Computed values

Compound  Space group  Theory  Remark  Result
C40 Si2W  -  optB88-vdW  -  minimum optical phonon frequency ω_min at the Γ point (imaginary modes negative) 137.7 cm⁻¹
Fe2MgMnN  P4/mmm, No. 123  LDA  doubtful  G_VRH 134.9 GPa; E_Hill 337.8 GPa; second-order elastic constant C11 431.8 GPa; second-order elastic constant C12 113.4 GPa; second-order elastic constant C13 115.9 GPa; second-order elastic constant C33 492.5 GPa